Computed values

Q: What does r2SCAN give for As3 Ca2 Ni4 Pd1 (P-4m2, No. 115)?
A: The E<sub>form</sub> is -0.64 eV atom⁻¹.